DFT results

Within G0W0 from HSE06 with spin-orbit coupling, cubic ordered InSb$_{0.75}$As$_{0.25}$ (space group No. 215) is found to have an inversion energy by G0W0 (negative if inverted) of 0.05 eV, a margin of the class by G0W0 of 0.05 eV and a lasting inversion energy by G0W0 of 0.05 eV.

orthorhombic Zr-Nb-Ru compound ZrNb$_{3}$Ru$_{4}$ (space group No. 47) was studied in r2SCAN, where its states at the Fermi level per eV per atom of its element (Zr 4d) equals 0.47, its states at the Fermi level per eV per atom of its element (Nb 4d) equals 1.31 and its states at the Fermi level per eV per atom of its element (Ru 4d) equals 0.86.

KGaCl4 (space group Pnma) was studied in r²SCAN+rVV10, where its field gradient Vzz (K) equals -1.31 ×10²¹ V/m², its field gradient's asymmetry (K) equals 0.23, its quadrupole coupling size (K) equals 1.91 MHz, its highest NQR line (K) equals 0.964 MHz, its field gradient Vzz (Ga) equals -0.69 ×10²¹ V/m² and its field gradient's asymmetry (Ga) equals 0.02.

orthorhombic calcium copper silicide (Ca$_{3}$Cu$_{4}$Si$_{4}$) (space group No. 71) was studied in r²SCAN with the coupling to phonons, where its Sommerfeld coefficient γ in r2SCAN equals 16.56 mJ/(mol K²).